Calculated properties

| Compound | Symmetry | Case | Method | Remark | Result | measured |
|---|---|---|---|---|---|---|
| VCr2GaO6 | R3 | - | r²SCAN+U | - | energy above the hull (EAH) 21 meV per atom; volumetric mass density 5.41 g/cm3 | - |
| ScYO3 | Pnma | tellurium incorporated on the scandium sublattice, 1 of 8 replaced | r²SCAN+D3(BJ) | doubtful: the cell may not be fully relaxed | calculated widest gap in the density of states around E_F 1.589 eV; calculated energy gap between occupied and unoccupied states 0.608 eV | ScYO3 (amorphous): band gap 6.0 eV (film) |
| Rh3DyB | Pm-3m | - | r2SCAN | - | total magnetization excluding 4f moments 0.51 μB per formula unit; magnetisation excluding the 4f contribution 0.083 T; Fermi-level spin polarization in percent (4f moments excluded) 2 | - |
| EuFr2Cl4 | I4/mmm | - | r²SCAN+rVV10 | - | local magnetic moment on Eu 6.83 μ_B | - |